At the r2SCAN+rVV10 level, Ir-193 Mossbauer data on BaSrIrSi in R3m shows an isomer shift against Ir metal (Ir) of 1.24 mm/s. According to r²SCAN, the 193Ir Mössbauer spectrum of Y3RhIr2Al2Sn in Amm2 has an isomer shift against Ir metal (Ir) of 1.70 mm/s. At the r²SCAN level, Ir-193 Mossbauer data on Rh2IrGe4 in C2/m shows an isomer shift against Ir metal (Ir) of 0.08 mm/s. At the r²SCAN level, Ir-193 Mossbauer data on ZrRuIrAl in F-43m shows an isomer shift against Ir metal (Ir) of 0.25 mm/s and a quadrupole splitting (Ir) of 0.00 mm/s. According to r²SCAN, Ir-193 Mossbauer data on Y3Ir2 in P-3m1 has an isomer shift against Ir metal (Ir) of 2.22 mm/s. According to r²SCAN, Ir-193 Mossbauer data on Mg2Rh9Ir in P4/mmm has an isomer shift against Ir metal (Ir) of 0.69 mm/s. At the r2SCAN+rVV10 level, Ir-193 Mossbauer data on GeIrS4 in C2/m shows an isomer shift against Ir metal (Ir) of -0.27 mm/s. According to r²SCAN, the 193Ir Mössbauer spectrum of MgIrB4 in Pbam has an isomer shift against Ir metal (Ir) of 0.16 mm/s. At the r²SCAN level, Ir-193 Mossbauer data on FeCo8Ir2 in C2/m shows an isomer shift against Ir metal (Ir) of 0.74 mm/s. At the r²SCAN level, Ir-193 Mossbauer data on Sr2SnIrO6 in P2_1/c shows an isomer shift against Ir metal (Ir) of -1.38 mm/s. At the r²SCAN level, Ir-193 Mossbauer data on TaIrCuGa in F-43m shows an isomer shift against Ir metal (Ir) of 1.06 mm/s and a quadrupole splitting (Ir) of 0.00 mm/s. At the r²SCAN level, Ir-193 Mossbauer data on Hf2Fe3Ir in P6_3/mmc shows an isomer shift against Ir metal (Ir) of 1.80 mm/s. According to r²SCAN, Ir-193 Mossbauer data on K3Rh2IrSe6 in C2/m has an isomer shift against Ir metal (Ir) of -1.05 mm/s. According to r²SCAN, Ir-193 Mossbauer data on La4IrSn in C2/c has an isomer shift against Ir metal (Ir) of 3.09 mm/s. At the r²SCAN level, the 193Ir Mössbauer spectrum of Ir2Zn11 in I-43m shows an isomer shift against Ir metal (Ir) of -0.73 mm/s. At the r²SCAN level, the 193Ir Mössbauer spectrum of SrIr4B4 in P42/n shows an isomer shift against Ir metal (Ir) of 0.06 mm/s.